ZnMnTe2 (space group P-4m2) / r²SCAN+rVV10 / phonon entropy at 50 K: 31.6 J/(mol K) / phonon entropy at 100 K: 72.0 J/(mol K) / phonon entropy at 200 K: 130.0 J/(mol K) / phonon entropy at 298 K: 167.6 J/(mol K) / phonon entropy at 600 K: 236.0 J/(mol K) / phonon entropy at 1000 K: 286.8 J/(mol K)
LaPd3Sc (space group P21/c) / DFT-r2SCAN / energy above hull (E_hull): 61 meV atom⁻¹ / cohesive energy (E_coh): 4.89 eV per atom / total density of states (TDOS) at EF: 0.51 per eV per atom / Sommerfeld parameter γ from the bare DOS at EF: 6.05 mJ/(mol K²) / volumetric mass density: 8.35 g/cm3
NiPd2Zn3 (space group P4/mmm) / DFT-r2SCAN / energy above hull (E_hull): 16 meV atom⁻¹ / cohesive energy (E_coh): 3.34 eV per atom / total density of states (TDOS) at EF: 0.31 per eV per atom / Sommerfeld parameter γ from the bare DOS at EF: 4.38 mJ/(mol K²) / volumetric mass density: 9.84 g/cm3
La3RuSn (space group Pm-3m) / PBEsol+DMFT / electronic heat capacity coefficient: 7.370 mJ/(mol K²)
AgAuSn (space group F-43m) / DFT-r2SCAN / lowest zone-centre optic mode frequency (negative when imaginary): 105.7 1/cm / directionally averaged linear coefficient of thermal expansion (CTE) at 300 K: 12.97 10⁻⁶/K / mean Gruneisen parameter ⟨γ⟩ (300 K): 1.797 / constant-pressure heat capacity (Cp) at 300 K: 75.66 J/(mol K) / entropy at 298.15 K: 149.28 J/(mol K)
AuGeTe (space group P3m1) / DFT-r2SCAN / energy above hull (E_hull): 113 meV atom⁻¹ / cohesive energy (E_coh): 3.15 eV per atom / total density of states (TDOS) at EF: 0.38 per eV per atom / Sommerfeld parameter γ from the bare DOS at EF: 2.73 mJ/(mol K²) / volumetric mass density: 9.67 g/cm3 / E_form (SOC): 0.041 eV per atom
LaYbZn2 (space group Fm-3m) / DFT-r2SCAN / energy above hull (E_hull): 0.0 meV atom⁻¹ / cohesive energy (E_coh): 2.58 eV per atom / total density of states (TDOS) at EF: 0.83 per eV per atom / Sommerfeld parameter γ from the bare DOS at EF: 7.84 mJ/(mol K²) / volumetric mass density: 7.44 g/cm3 / E_form (SOC): -0.362 eV per atom
Ni6AsP (space group Amm2) / DFT-r2SCAN / energy above hull (E_hull): 76 meV atom⁻¹ / cohesive energy (E_coh): 4.51 eV per atom / total density of states (TDOS) at EF: 0.71 per eV per atom / Sommerfeld parameter γ from the bare DOS at EF: 13.36 mJ/(mol K²) / volumetric mass density: 8.59 g/cm3
Al8Cu4Gd (space group I4/mmm) / DFT-r2SCAN / energy above hull (E_hull): 0.0 meV atom⁻¹ / cohesive energy (E_coh): 4.06 eV per atom / total density of states (TDOS) at EF: 0.25 per eV per atom / Sommerfeld parameter γ from the bare DOS at EF: 7.8 mJ/(mol K²) / volumetric mass density: 5.34 g/cm3
amorphous In0.44Ga0.28Zn0.28O1.36 / r²SCAN+rVV10 (remark: a learned potential made the glass) / S_vib at T = 300 K: 2.65 k_B per atom / zero point energy EZP: 62.3 meV atom⁻¹
GaIr2Sc6 (space group Immm) / DFT-r2SCAN / energy above hull (E_hull): 57 meV atom⁻¹ / cohesive energy (E_coh): 5.29 eV per atom / total density of states (TDOS) at EF: 0.92 per eV per atom / Sommerfeld parameter γ from the bare DOS at EF: 19.53 mJ/(mol K²) / volumetric mass density: 6.47 g/cm3 / E_form (SOC): -0.704 eV per atom
MgO5Zn4 (space group C2/m), element: O / r²SCAN, harmonic / r2SCAN first phonon gap ω_top/ω_bottom (no gap = 1): 1 / zero-point vibrational energy (ZPVE) from the r2SCAN meta-GGA: 54.9 meV atom⁻¹ / r²SCAN-calculated S_vib at 298 K: 214 J/(mol K) / average vibrational frequency of O (r2SCAN): 383 1/cm / ⟨F⟩_O (r²SCAN): 149 N/m / 1D u_rms(O) at 0 K (r2SCAN): 0.0555 angstrom
CCa4Fe4N3P4 (space group I4mm) / PBEsol+DMFT / electronic heat capacity coefficient: 12.91 mJ/(mol K²)
NiPd2As4 (space group C2/m) / DFT-r2SCAN / energy above hull (E_hull): 83 meV atom⁻¹ / cohesive energy (E_coh): 3.74 eV per atom / total density of states (TDOS) at EF: 0.38 per eV per atom / Sommerfeld parameter γ from the bare DOS at EF: 6.30 mJ/(mol K²) / volumetric mass density: 8.08 g/cm3
Ta2VO6 (space group P42/mnm) / a learned potential, harmonic, at constant volume, without any electrons' part, on a structure that the potential relaxed and DFT didn't / constant-volume heat capacity CV at 298 K (MLIP, harmonic approximation): 168.3 J/(mol K)
Ca2Mo2NO5 (space group P4/mmm), with the lattice vectors of Sr2Mo2NO5 / PBEsol+DMFT / electronic heat capacity coefficient: 8.52 mJ/(mol K²)
beta-K2SO4-type Cs2O4Se (space group Pnma) / DFT-r2SCAN / isochoric molar heat capacity at 50 K: 69.3 J/(mol K) / isochoric molar heat capacity at 100 K: 96.6 J/(mol K) / isochoric molar heat capacity at 200 K: 123.9 J/(mol K) / isochoric molar heat capacity at 298 K: 140.0 J/(mol K) / isochoric molar heat capacity at 600 K: 162.4 J/(mol K) / isochoric molar heat capacity at 1000 K: 169.4 J/(mol K)
As4Ca2IrNi3 (space group P-4m2) / DFT-r2SCAN / energy above hull (E_hull): 35 meV atom⁻¹ / cohesive energy (E_coh): 4.37 eV per atom / total density of states (TDOS) at EF: 0.53 per eV per atom / Sommerfeld parameter γ from the bare DOS at EF: 12.5 mJ/(mol K²) / volumetric mass density: 7.51 g/cm3 / E_form (SOC): -0.694 eV per atom
O4RuSb (space group P21/c) / DFT-r2SCAN / phonon entropy at 50 K: 3.0 J/(mol K) / phonon entropy at 100 K: 18.0 J/(mol K) / phonon entropy at 200 K: 58.8 J/(mol K) / phonon entropy at 298 K: 97.2 J/(mol K) / phonon entropy at 600 K: 184.2 J/(mol K) / phonon entropy at 1000 K: 256.8 J/(mol K)
Ca2Cu3Ge4Pt (space group P-4m2) / DFT-r2SCAN / energy above hull (E_hull): 46 meV atom⁻¹ / cohesive energy (E_coh): 4.18 eV per atom / total density of states (TDOS) at EF: 0.41 per eV per atom / Sommerfeld parameter γ from the bare DOS at EF: 9.6 mJ/(mol K²) / volumetric mass density: 7.11 g/cm3 / E_form (SOC): -0.472 eV per atom
BCNb2 (space group Cmcm) / DFT-r2SCAN / energy above hull (E_hull): 33 meV atom⁻¹ / cohesive energy (E_coh): 7.40 eV per atom / total density of states (TDOS) at EF: 0.34 per eV per atom / Sommerfeld parameter γ from the bare DOS at EF: 3.16 mJ/(mol K²) / volumetric mass density: 7.52 g/cm3
Ni2PdSe6 (space group C2/m) / r²SCAN+rVV10 / energy above hull (E_hull): 11 meV atom⁻¹ / cohesive energy (E_coh): 3.71 eV per atom / total density of states (TDOS) at EF: 0.42 per eV per atom / Sommerfeld parameter γ from the bare DOS at EF: 8.91 mJ/(mol K²) / volumetric mass density: 6.89 g/cm3
Pd15SbY4 (space group P4/mmm) / DFT-r2SCAN / energy above hull (E_hull): 7 meV atom⁻¹ / cohesive energy (E_coh): 4.81 eV per atom / total density of states (TDOS) at EF: 0.24 per eV per atom / Sommerfeld parameter γ from the bare DOS at EF: 11.4 mJ/(mol K²) / volumetric mass density: 10.15 g/cm3 / E_form (SOC): -0.779 eV per atom
FeGaIr2PdTi2Zn (space group I212121) / PBEsol+DMFT / electronic heat capacity coefficient: 13.232 mJ/(mol K²)